Calculated properties

Nd3Os2O10 in C2/m | HSE (remark: 4f levels left out) | calculated bandgap energy 0.00 eV
CaWO4 in I4_1/a, Ca 2p3/2 core level | HSE | binding energy relative to the valence band maximum 342.81 eV